formula  symmetry  system  experiment  theory  remark  result
rhombohedral Rb2PuTa3O12  R-3m, rhombohedral  -  -  r²SCAN shifted to the HSE06 gap  -  static refractive index n(0) 2.14; electronic dielectric constant 4.56; refractive index at a wavelength of 589 nm 2.28; birefringence in the long-wavelength limit 0.008; birefringence at 589 nm 0.033; E_onset (direct absorption, α = 1/μm) 2.69 eV
CaNi2Si  Pmmn  -  -  r²SCAN  -  spectral extent of optical hyperbolicity 0.40 eV; mean ε2 over 800–2500 nm (interband only, no Drude term) 19
rhombohedral SrMg2Au2Ga2  R-3m, rhombohedral  -  -  r²SCAN  -  minimum Au–Ga interatomic distance 2.59 Å; minimum Mg–Au interatomic distance 2.82 Å; minimum Sr–Ga interatomic distance 3.40 Å
SrTiO3  R3c  -  SrTiO3 (cubic, Pm-3m): refractive index 2.41 (mean index)  HSE06+BSE  -  binding energy of the first direct exciton 0.487 eV; refractive index at λ = 589 nm from the Bethe–Salpeter equation 2.473
hexagonal BaGeTeO6  P-6c2, hexagonal  -  -  r²SCAN  -  electron effective mass m_n* (density of states) 0.52 m_0; CB effective density of states at 300 K 9.3e+18 per cm³; energy offset of the second conduction band from the first 0.49 eV; hole effective mass m_h* 2.4 m_0; m_h* (DOS) 3.8 m_0; VB effective density of states at 300 K 1.9e+20 per cm³
orthorhombic Cd5MnPt6  Immm, orthorhombic  -  -  r²SCAN+rVV10  -  net magnetic moment μ 0.38 μB per atom
cubic HfTiFe4  F-43m, cubic  -  -  r²SCAN  -  absorptive part of the interband relative permittivity at 3 eV 17; absorptive part of the interband relative permittivity at 5 eV 10
rhombohedral K2TlLaI6  R3, rhombohedral  -  -  r²SCAN+rVV10  -  volume 47.6 Å³ per atom
rhombohedral RbSn2(AsO4)3  R-3c, rhombohedral  -  -  r²SCAN  has imaginary modes  electronic dielectric constant 2.96; real part of the refractive index 1.72; optical birefringence 0.025; R (below E_g) 0.070; electronic contribution to the polarizability 26.2 Å³ per formula unit; highest longitudinal-optic (LO) polar mode frequency 1008 cm⁻¹
orthorhombic Ca2Pt3Sn5  Pnma, orthorhombic  -  -  r²SCAN  -  C11 135 GPa; C12 75.3 GPa; C13 54.1 GPa; C22 148 GPa; C23 66.9 GPa; C33 152 GPa
tetragonal CaRu2Zn2B  P4/mmm, tetragonal  -  -  r²SCAN  -  calcium 3d density of states at the Fermi energy per eV per calcium atom 0.26; ruthenium 4d density of states at the Fermi energy per eV per ruthenium atom 1.36; zinc 3d density of states at the Fermi energy per eV per zinc atom 0.024; boron 2p density of states at the Fermi energy per eV per boron atom 0.13
amorphous silicon-nitrogen-oxygen (40 at.% Si, 40 at.% N and 20 at.% O)  -  Si(O), site average  -  HSE  this method missed its lab check in oxides; a learned potential made the glass; often inside a band  ε_vert(0→-1) − E_VBM 4.84 eV; vertical defect level below E_c, charge state 0 to -1 -0.15 eV